{"compound": "MgCu2SiTe3S", "space_group": "Cm", "system": "V(S), in the growth that favours it most", "method": "r2SCAN+rVV10 with HSE06 band edges", "defect formation energy E^f for a mid-gap Fermi level [eV]": 1.63}
{"compound": "TiTlCsCl6", "space_group": "P312", "method": "r2SCAN+rVV10 shifted to the HSE06 gap", "refractive index at 589 nm (E ⊥ c)": 2.10, "refractive index along the c axis at 589 nm": 1.87}
{"compound": "Au3Zn5", "space_group": "Cmmm", "method": "r2SCAN", "5d orbital population per Au atom (occupied states)": 9.8, "barycentre of the filled part of the Au 5d band referenced to the Fermi energy [eV]": -5.33, "3d orbital population per Zn atom (occupied states)": 10, "barycentre of the filled part of the Zn 3d band referenced to the Fermi energy [eV]": -7.99}
{"compound": "silver lanthanum molybdate (LaAgMo2O8)", "space_group": "I-4", "method": "r2SCAN", "mean on-site force constant Φii of Ag [N/m]": 41, "mean on-site force constant Φii of La [N/m]": 159, "mean on-site force constant Φii of Mo [N/m]": 890, "mean on-site force constant Φii of O [N/m]": 234}
{"compound": "ZnRu3Y2", "space_group": "R-3m", "method": "r2SCAN", "bulk elastic modulus [GPa]": 143}
{"compound": "Ti3SbH", "space_group": "Pm-3m", "method": "r2SCAN", "D_calc [g/cc]": 6.20, "E_compound − E_competing phases [meV atom⁻¹]": -9, "cohesive energy of the solid [eV atom⁻¹]": 4.31, "DOS at the Fermi level [per eV per atom]": 0.68}
{"compound": "GaLa2Si", "space_group": "Amm2", "method": "r2SCAN", "single-crystal elastic constant C44 [GPa]": 33.7, "single-crystal elastic constant C55 [GPa]": 32.2, "single-crystal elastic constant C66 [GPa]": 60.5}
{"compound": "lead metagermanate (PbGeO3)", "space_group": "R-3", "experimental value": "PbGeO3 (phase not stated): optical gap 3.94 eV (powder, nanostructure, flower-like microstructures of nanorods 100-300 nm wide, optical absorption edge)", "method": "HSE06", "calculated band gap [eV]": 3.85}
{"compound": "AgTlTeF6", "space_group": "P3", "method": "r2SCAN", "ΔE_hull [meV atom⁻¹]": 57, "cohesive energy of the solid [eV atom⁻¹]": 3.32, "D_calc [g/cc]": 5.97, "ΔEf with SOC [eV atom⁻¹]": -1.898}
{"compound": "Sn3GaRh2Ca2", "space_group": "Cm", "method": "r2SCAN", "single-crystal elastic constant C11 [GPa]": 99.1, "single-crystal elastic constant C12 [GPa]": 46.2, "single-crystal elastic constant C13 [GPa]": 41.9, "single-crystal elastic constant C22 [GPa]": 148, "single-crystal elastic constant C23 [GPa]": 81.2, "single-crystal elastic constant C33 [GPa]": 108}
{"compound": "Al2Fe3Ge", "space_group": "P6_3/mmc", "method": "r2SCAN+DMFT at 600 K with a fixed double counting", "relative change in resistivity for a tenfold reduction in the assumed scattering rate [%]": 6, "electron thermal conductivity at 600 K from dynamical mean-field theory [W/m·K]": 9.2}
{"compound": "GaCr", "space_group": "Pm-3m", "method": "PBEsol", "magnetic moment [μB per atom]": 0.00}
{"compound": "(100) double perovskite CuIrSr2O6 surface", "system": "5.3 Å film", "method": "r2SCAN", "remark": "not the ground state", "surface energy per unit area [J/m²]": 1.10}
{"compound": "IrNiLaAs2", "space_group": "P4/nmm", "method": "r2SCAN", "plasma frequency [eV]": 4.01, "rms Fermi velocity ⟨v_F²⟩^(1/2) [×10⁵ m/s]": 4.90, "product of resistivity and mean free path [×10⁻¹⁶ Ω m²]": 15.8, "lowest free-carrier plasma energy [eV]": 2.24, "highest plasma frequency ωp in any direction [eV]": 4.66, "product of resistivity and electron mean free path along the most favourable axis [×10⁻¹⁶ Ω m²]": 12.1}
{"compound": "PdCaAsO6", "space_group": "P312", "method": "r2SCAN", "mean phonon frequency ⟨ω⟩ for Ca atoms [cm-1]": 192, "mean phonon frequency ⟨ω⟩ for Pd atoms [cm-1]": 267, "mean phonon frequency ⟨ω⟩ for As atoms [cm-1]": 251, "mean phonon frequency ⟨ω⟩ for O atoms [cm-1]": 457}
{"compound": "ordered Sn0.5Ge0.5S0.5Se0.5", "space_group": "Pm", "system": "+1.5% shear strain between [100] and [001]", "method": "HLE16", "directional harmonic mean hole mass ⟨1/mh*⟩⁻¹ [m_e]": 0.834}
{"compound": "GaRh2CaSi", "space_group": "I4mm", "method": "HSE06", "E_form [eV atom⁻¹]": -1.01}
{"compound": "K4Au4SnSi", "space_group": "C2", "method": "PBEsol", "density of states N(E) averaged over approximately EF ± 0.2 eV [states/eV per atom]": 0.259}
{"compound": "Zn3Rh2Ba2", "space_group": "C2/m", "method": "r2SCAN", "shear modulus [GPa]": 22.1, "modulus of elasticity in tension [GPa]": 59.1, "Poisson's ratio ν": 0.34, "D_calc [g/cc]": 7.08, "bulk modulus [GPa]": 58.9, "A^U": 1.7}
{"compound": "C7H14ClN10O6Pr", "space_group": "P-1", "method": "r2SCAN+rVV10", "minimum H–Cl interatomic distance [Å]": 2.15, "minimum Pr–O interatomic distance [Å]": 2.40}
{"compound": "Bi2ErO4Br", "space_group": "P4/mmm", "system": "electron transport", "method": "r2SCAN+SOC", "Seebeck coefficient at 300 K and a carrier concentration of 1e+18 cm⁻³ [μV/K]": -340, "Seebeck coefficient at 300 K and a carrier concentration of 1e+19 cm⁻³ [μV/K]": -157, "Seebeck coefficient at 300 K and a carrier concentration of 1e+20 cm⁻³ [μV/K]": -44}
{"compound": "Ba2Y3Te6", "space_group": "C2/m", "method": "r2SCAN+rVV10", "single-crystal elastic constant C46 [GPa]": 12.5}
{"compound": "β-lutetium pyrosilicate", "system": "+2.25% shear strain between [001] and [010]", "experimental value": "Lu2Si2O7 (C2/m): refractive index 1.74 (Ce-doped)", "method": "HSE06+BSE", "remark": "doubtful", "binding energy Eb of the lowest-energy direct exciton [eV]": 1.005, "lowest bright exciton energy [eV]": 5.496, "refractive index n at 589 nm with electron-hole interaction": 1.844}
{"compound": "BaN2F", "space_group": "Pmmn", "method": "r2SCAN", "λ at the reflectance dip [nm]": 620, "R_min at the reflectivity dip [%]": 1}
{"compound": "Pb2OI2", "space_group": "C2/m", "method": "r2SCAN+rVV10", "calculated band gap [eV]": 2.37}
{"compound": "Ba4GeSb4", "space_group": "P-43n", "system": "temperature: 300, mass of: Ba, mass: 300.0", "method": "Boltzmann equation in r2SCAN+rVV10, with Ba's mass set to 300", "average lattice thermal conductivity at 300 K (BTE, r2SCAN) with the atomic mass of one element changed [W/m·K]": 1.22, "r2SCAN Boltzmann-transport lattice thermal conductivity κl along the best-conducting direction at 300 K after mass substitution on one element [W/m·K]": 1.22, "κ_lat along the lowest-conductivity axis (T = 300 K, BTE, r²SCAN, mass of one atomic species changed) [W/m·K]": 1.22, "κL,max/κL,min at 300 K (r²SCAN, BTE, mass of one element modified)": 1.00, "κ_lat (avg., isotopically pure, 300 K, r2SCAN-BTE, mass of one element modified) [W/m·K]": 1.22, "mean fractional linewidth ⟨Γ/ω⟩ at T = 300 K from the phonon BTE (r2SCAN, one element assigned a different mass) [%]": 2.00}
{"compound": "V2Ni2SrO8", "space_group": "I4_1cd", "method": "HSE06", "calculated minimum vertical gap between the valence and conduction bands [eV]": 4.31}
{"compound": "titanium(III) oxyfluoride (TiOF)", "space_group": "Pmmn", "method": "r2SCAN+U+rVV10", "electron effective mass for density of states calculations [m_e]": 3.6, "effective density of states in the conduction band at 300 K [per cm³]": 1.7e+20, "separation between the lowest conduction band and the next one of the same spin [eV]": 0.66, "effective mass of a hole (m*h) [m_e]": 10, "mdh* [m_e]": 18, "effective density of states in the valence band at 300 K [per cm³]": 2e+21}
{"compound": "In3FeSc4", "space_group": "P4/mmm", "method": "PET-OMat-S (machine-learned potential)", "average volume per atom [Å³ per atom]": 20.7}
{"compound": "ZrNbZn4", "space_group": "F-43m", "method": "r2SCAN", "real part of the dielectric function at 633 nm": 1.1, "imaginary part of the dielectric constant at a wavelength of 633 nm": 20}
{"compound": "Sn2Sc6Sb", "space_group": "P-62m", "method": "r2SCAN", "L*": 72, "CIELAB red-green coordinate a*": 4, "b* coordinate in CIELAB colour space": 1, "CIELAB chroma C*": 4}
{"compound": "Al2Ru3Nb", "space_group": "P4/mmm", "method": "r2SCAN", "interband ε2 at 3 eV": 23, "interband ε2 at 5 eV": 14}